cubic Ti3SnN (Pm-3m, no. 221)
functional: r2SCAN meta-GGA
magnetic moment: 2.9 μB per formula unit

Cs4Li2MgHfAs4 (I-42m)
functional: optB86b-vdW
magnetic moment: 0.00 μB per formula unit

hexagonal CaGa2 (P6/mmm, no. 191)
functional: DFT (PBEsol)
magnetic moment: 0.00 μB per formula unit

rhombohedral MoPF6 (R-3, no. 148)
functional: r²SCAN50
remark: another spin order may be lower
magnetic moment: 3.00 μB per formula unit

rhombohedral Sn4TeBr6 (R3, no. 146)
functional: r²SCAN+rVV10
magnetic moment: 0.00 μB per formula unit

tetragonal NaCuPS4 (I-4, no. 82)
functional: WC
remark: doubtful: the run may have ended in a false, metastable or unconverged electronic or spin state
magnetic moment: 0.00 μB per formula unit

tetragonal CaZn2F6 (P42/mnm, no. 136)
functional: r2SCAN meta-GGA
magnetic moment: 0.00 μB per formula unit

LuAgSe2 (R3m)
functional: r2SCAN meta-GGA
magnetic moment: 0.00 μB per formula unit

BaZnOTe (P63mc)
functional: HSEsol
magnetic moment: 0.00 μB per formula unit

cubic CrN
functional: r2SCAN meta-GGA
remark: not the ground state
magnetic moment: 2.92 μB per formula unit

trigonal HfCo2Cu (P3m1, no. 156)
functional: DFT (PBEsol)
remark: another spin order may be lower
magnetic moment: 3.29 μB per formula unit

cubic perovskite TlNiF3 (Pm-3m)
functional: TM
remark: not the ground state
magnetic moment: 2.0 μB per formula unit

gamma-Ca3(PO4)2
functional: r2SCAN meta-GGA
magnetic moment: 0.00 μB per formula unit

Ru2AsP (P21/m)
functional: r²SCAN+rVV10
magnetic moment: 0.00 μB per formula unit

chalcopyrite CdSiAs2
functional: r2SCAN meta-GGA
magnetic moment: 0.00 μB per formula unit

monoclinic RbTlSiS3 (C2/m, no. 12)
functional: r²SCAN+rVV10
magnetic moment: 0.00 μB per formula unit

monoclinic Cu2TiSe3 (C2/m, no. 12)
functional: r²SCAN+rVV10
magnetic moment: 0.00 μB per formula unit

orthorhombic Ti2Br3F3 (Amm2, no. 38)
functional: r²SCAN+rVV10
remark: the magnetic order is undecided
magnetic moment: 2.0 μB per formula unit

orthorhombic YCoSb (Pnma, no. 62)
functional: r2SCAN meta-GGA
magnetic moment: 1.0 μB per formula unit

orthorhombic IrCr2PO8 (Cmmm, no. 65)
functional: r2SCAN meta-GGA
remark: doubtful; another spin order may be lower
magnetic moment: 4.00 μB per formula unit

HfTiV2O8 (Pm)
functional: LDA+U
remark: another spin order may be lower
magnetic moment: 2.00 μB per formula unit

monoclinic LiCaMnV2(PO4)3 (Cc, no. 9)
functional: r²SCAN+U
magnetic moment: 0.00 μB per formula unit

NH4InBr2 (F-43m)
functional: r²SCAN+rVV10
magnetic moment: 0.00 μB per formula unit

CuPdS2 (Pmna)
functional: r2SCAN meta-GGA
magnetic moment: 0.00 μB per formula unit

triclinic Cd3MnFe4Ga4S16 (P1, no. 1)
functional: HSE06 hybrid DFT
remark: the magnetic order is undecided
magnetic moment: 5.00 μB per formula unit

orthorhombic LaEuMg (Fmmm, no. 69)
functional: DFT (PBE)
magnetic moment: 0.00 μB per formula unit

MgAl2GeN4 (I-42m)
functional: r2SCAN meta-GGA
magnetic moment: 0.00 μB per formula unit

rhombohedral Fe5V(PO4)6 (R3, no. 146)
functional: r²SCAN+U
magnetic moment: 5.00 μB per formula unit

orthorhombic BaPbFe4O8 (Imm2, no. 44)
functional: PBE+U
magnetic moment: 0.00 μB per formula unit

La6Mn4P4O7 (R-3m)
functional: r2SCAN meta-GGA
magnetic moment: 0.00 μB per formula unit

LaBe2N2 (P4/mbm)
functional: r²SCAN+rVV10
magnetic moment: 0.00 μB per formula unit

tetragonal Sr2Ca2Bi2O (I4/mmm, no. 139)
functional: r²SCAN+rVV10
magnetic moment: 0.00 μB per formula unit